Q: What does HSE06 give for the (100) surface plane of Ba7Fe(BO3)6 (P-1) (terminated by B over O, from the bulk band edges)?
A: The VBM depth below vacuum is 5.4 eV.

Task: estimate the r2SCAN + spin-orbit coupling result for electrons in BaLaAgSeS2 (Cmcm).
Answer: (PF/τ)_max (300 K) 4.8 ×10¹⁰ W/(m K² s), (PF/τ)_max (600 K) 13 ×10¹⁰ W/(m K² s) and (PF/τ)_max (900 K) 21 ×10¹⁰ W/(m K² s)

Q: What does r2SCAN give for ScNiSi (Pnma)?
A: The ΔSC is 0.022 meV, the λL is 68 nm, the coherence length ξ is 2700 nm, the renormalized Sommerfeld coefficient γ0(1 + λep) is 4.2 mJ/(K² mol of formula units), the total density of states at EF (spin up + spin down) is 0.43 per eV per atom and the Drude plasma frequency is 3.4 eV.

Q: What does r2SCAN + spin-orbit coupling give for CuCoSnS4 (Imma) (remark: The undoped crystal's own electrons and holes change the coefficient by 10 μV/K or more up to 10¹⁹ per cm³ at 600 K and up to 10²⁰ at 900 K, and the second set's often at heavier doping and lower temperature too. Those values, of which some even have their sign reversed, hang on the gap, and on giving electrons and holes the same relaxation time. r2SCAN usually makes a gap too narrow)?
A: The undoped Seebeck coefficient at 300 K is -389 μV/K, the undoped Seebeck coefficient at 600 K is -230 μV/K and the undoped Seebeck coefficient at 900 K is -179 μV/K.